Q: What does PET-MAD-S 1.6 (machine-learned potential) give for Ga₂TeS (space group #166)?
A: The unit-cell volume (hexagonal axes) is 257.9 Å³, the number of formula units Z is 3 and the volume per atom is 21.49 Å³.